First-principles data

crystal & space group & theory & remark & result \\
\hline
SnGe8Pb3 & Pmm2 & r²SCAN & - & unit cell volume 338.6 Å³; number of formula units Z 1 \\
ScCu$_{4}$Zn & F-43m & r²SCAN & - & volume of the conventional unit cell (24 atoms) 325.5 Å³; volume per atom 13.56 Å³ \\
GeTi$_{3}$C$_{3}$Sn & Pmmm & rSCAN & - & cell volume V (Z = 1) 101.7 Å³ \\
hcp europium & P6$_{3}$/mmc & r²SCAN & - & unit cell volume (2 atoms) 85.38 Å³ \\
Mg$_{7}$Li & P-6m2 & vdW-DF2 & - & unit cell volume (Z = 1) 178.6 Å³ \\
Cu$_{2}$Sc$_{2}$STe$_{3}$ & C2 & PBEsol0+SOC & - & volume of the unit cell (16 atoms) 361.9 Å³ \\
ZrNbN$_{2}$ & P4/mmm & SevenNet-0 (machine-learned potential) & - & volume of the unit cell 47.12 Å³; number of atoms in the cell 4; volume per atom 11.78 Å³ \\
bcc elemental chromium & - & MEAM (force field) & - & unit-cell volume 23.91 Å³; number of atoms in the cell 2 \\
C$_{4}$O$_{6}$ & P2$_{1}$/c & rVV10 & - & volume of the unit cell 219.6 Å³; number of formula units Z 2; volume per atom 10.98 Å³ \\
ordered MgS$_{0.5}$Se$_{0.5}$ & P-4m2 & PBEsol & - & volume of the unit cell (4 atoms) 99.35 Å³ \\
La$_{2}$MgIr$_{4}$As$_{3}$ & P-4m2 & r²SCAN & - & unit cell volume 187.8 Å³; number of formula units Z 1 \\
Tl$_{2}$GeI$_{4}$ & I4/mmm & r²SCAN & - & unit cell volume (14 atoms) 584.8 Å³; volume per atom 41.77 Å³ \\
NiPtAu$_{8}$ & P4/m & HISS & - & conventional cell volume (10 atoms) 165.2 Å³ \\
Pb$_{2}$ZnSnTe$_{4}$ & P4/mmm & PET-MAD-S 1.6 (machine-learned potential) & - & volume of the unit cell (8 atoms) 255.5 Å³ \\
Os$_{5}$ZnSi$_{4}$ & P4/mmm & r²SCAN & - & unit cell volume 128.6 Å³; number of atoms in the cell 10 \\
Pd$_{2}$Cd$_{5}$Au & Cmmm & LDA & - & volume of the unit cell 274.2 Å³; number of formula units Z 2 \\
Hf5ScRu4Ni2 & I4/mmm & HSE06 & - & cell volume V 395.8 Å³; number of formula units Z 2 \\
PtAsBr & P42/mmc & r2SCAN+rVV10 & - & unit cell volume (12 atoms) 292.7 Å³ \\
Sc$_{3}$PdGe$_{3}$ & C2/m & r2SCAN+rVV10 & - & cell volume 511.5 Å³; number of formula units Z 4 \\
AgAl & P2$_{1}$3 & optB86b-vdW & - & volume of the conventional unit cell (8 atoms) 133.9 Å³; volume per atom 16.74 Å³ \\
Ta$_{4}$GeP$_{3}$ & C2 & r2SCAN+SOC & - & volume of the conventional unit cell (16 atoms) 258.8 Å³; volume per atom 16.18 Å³ \\
KScTe$_{2}$ & R-3m & r2SCAN+rVV10 & - & unit cell volume (hexagonal axes) 383.4 Å³; number of formula units Z 3 \\
InGa$_{3}$S$_{4}$ & P3m1 & PET-MAD-S 1.6+D3(BJ) (machine-learned potential) & - & volume of the conventional unit cell 180.6 Å³; number of formula units Z 1 \\
Ra$_{2}$YBiO$_{6}$ & C2/m & r²SCAN & doubtful & unit cell volume 327.5 Å³; number of formula units Z 2; volume per atom 16.38 Å³ \\
Rb$_{2}$K$_{2}$BeP$_{2}$ & R-3m & r²SCAN & - & volume of the conventional unit cell (hexagonal axes, 21 atoms) 720.7 Å³ \\
ZrTiAl6 & P-6m2 & PET-OMat-S (machine-learned potential) & - & unit-cell volume 133.9 Å³; number of formula units Z 1; volume per atom 16.74 Å³ \\
SnPt$_{3}$Te$_{8}$ & P-3m1 & rev-vdW-DF2 & - & volume of the unit cell (12 atoms) 316.8 Å³ \\
Ba$_{3}$Lu$_{2}$WO$_{9}$ & P-3m1 & r²SCAN & - & unit cell volume (Z = 1) 224.8 Å³ \\
Pd$_{8}$Te & I4/mmm & r2SCAN+rVV10 & - & unit cell volume (18 atoms) 276.3 Å³ \\
Na2TeO3 & Pma2 & PBEsol & - & volume of the conventional unit cell 189.4 Å³; number of formula units Z 2 \\
YBi2O4Cl & P4/mmm & HSE06+D3 & - & unit cell volume (Z = 1) 127.4 Å³ \\
LaScMoO$_{6}$ & P2$_{1}$2$_{1}$2 & r2SCAN+rVV10 & - & conventional cell volume (Z = 2) 233.3 Å³ \\